First-principles data

According to r²SCAN, the IrZr2 (211) surface (space group I4/mcm, #140) has a vacuum work function of 3.94 eV.

According to r²SCAN, the Nb2TaC3 (10-1) surface (space group C2/m, #12) has a vacuum work function of 3.61 eV.

According to r²SCAN, the Au (100) surface (space group Fm-3m, #225) (top layer Au, then Au) has a vacuum work function of 5.11 eV. Measurements on it find a work function of 5.22 eV (fcc, single crystal, (100) face).

According to r²SCAN, the AlFe3Si2 (103) surface (space group P4/mmm, #123) (non-spin-polarized) has a vacuum work function of 4.84 eV.

At the r²SCAN level, the Ti3CO2 (103) surface (space group Fddd, #70) shows a vacuum work function of 2.51 eV.

According to r2SCAN+rVV10, an atomically thin sheet of Ga2Fe2S5 (space group P63/mmc, #194) (2 monolayers) (remark: not the ground state) has a vacuum work function of 4.19 eV.

At the r²SCAN level, the (211) surface of L12 Ni3Ge (space group Pm-3m) shows a vacuum work function of 4.64 eV.

At the r²SCAN level, the Mo3VMgN6 (0001) surface (space group P-31m, #162) shows a vacuum work function of 3.12 eV.

At the r²SCAN level, the NbTiC (10-10) surface (space group P3m1, #156) (top layer Nb, then C) shows a vacuum work function of 3.46 eV.

At the r²SCAN level, the Zn3Zr3N (100) surface (space group Fd-3m, #227) (top layer Zr, then 2 Zn) shows a vacuum work function of 3.80 eV.

According to LDA, the NiCoAs (110) surface (space group F-43m, #216) (9.5 Å slab) has a vacuum work function of 5.01 eV.

At the r²SCAN level, the hexagonal GaMn3 (10-10) surface (top layer MnGa, then 2 Mn) shows a vacuum work function of 4.34 eV.

According to PBEsol, the CoMn3 (110) surface (space group Fm-3m, #225) (6.0 Å slab) (remark: doubtful) has a vacuum work function of 4.91 eV.

At the r²SCAN level, the (10-11) surface of Hf4TaC5 (space group R-3m) (ending in Hf over C, Hf, C and Ta) shows a vacuum work function of 3.59 eV.

At the r²SCAN level, the (100) surface of Nb5GaB2 (space group I4/mcm) shows a vacuum work function of 3.36 eV.

At the r2SCAN+rVV10 level, the W3KTe3 (10-10) surface (space group P63/m, #176) shows a vacuum work function of 2.93 eV.

At the r²SCAN level, the AlCo4Fe3 (112) surface (space group P4/mmm, #123) shows a vacuum work function of 4.86 eV.

According to PBEsol, a (010)-oriented slab of Ag3PtMg2O6 (film thickness ca. 14 Å, Miller–Bravais indices {11-20} in the hexagonal parent, Ca substitution at the outermost Mg positions) has a vacuum work function of 3.70 eV.

At the r2SCAN+rVV10 level, the (10-12) surface of BaCu2 (space group P6/mmm) shows a vacuum work function of 2.66 eV.

At the HSE06 level, a (110)-oriented slab of AuPdCa2 (thickness of about 10 Å, with substitution of the outermost Ca by Sc) shows a vacuum work function of 3.43 eV.

According to r²SCAN, the NiNb2 (332) surface (space group I4/mcm, #140) (non-spin-polarized) has a vacuum work function of 4.18 eV.

At the r²SCAN level, the In3Rh3Ge4 (100) surface (space group Im-3m, #229) shows a vacuum work function of 4.14 eV.

According to r²SCAN, the (110) surface of Ca2Au2Pb (space group P4/mbm) (ending in half a plane of Ca over 2 Pb) has a vacuum work function of 3.25 eV.

According to r²SCAN, the Ni2CoFe (221) surface (space group P4/mmm, #123) has a vacuum work function of 4.57 eV.